With r2SCAN+U, we obtain for F₆K₂Mn [Fm3̄m] a single-axis rms displacement u_rms (K, 298 K) of 0.146 Å, a single-axis rms displacement u_rms (Mn, 298 K) of 0.119 Å and a single-axis rms displacement u_rms (F, 298 K) of 0.166 Å.
Calculations on B2 AlNi [Pm3̄m] with r2SCAN meta-GGA yield a single-axis rms displacement u_rms (Ni, 298 K) of 0.079 Å and a single-axis rms displacement u_rms (Al, 298 K) of 0.072 Å.
With r2SCAN meta-GGA, we obtain for Ga₂GeN₄Zn [I4̄2m] a single-axis rms displacement u_rms (Zn, 298 K) of 0.068 Å, a single-axis rms displacement u_rms (Ga, 298 K) of 0.059 Å, a single-axis rms displacement u_rms (Ge, 298 K) of 0.054 Å and a single-axis rms displacement u_rms (N, 298 K) of 0.063 Å.
With r2SCAN meta-GGA, we obtain for Mn₂Si₂Y [I4/mmm] a single-axis rms displacement u_rms (Y, 298 K) of 0.067 Å, a single-axis rms displacement u_rms (Mn, 298 K) of 0.064 Å and a single-axis rms displacement u_rms (Si, 298 K) of 0.068 Å.